First-principles data

Ta6NiPt3 in Amm2, orthorhombic; EAM (force field); shear modulus (Hill average): 44.48 GPa; Young's modulus (Hill average): 123.1 GPa; highest zone-centre vibration of the computed cell: 171.3 cm⁻¹; energy of mixing from Ta3Ni2 and Ta3Pt2 in the I4/mmm structure: -7.935 meV/atom; Poisson's ratio (Hill average): 0.383; longitudinal speed of sound in a polycrystal: 3.703 km/s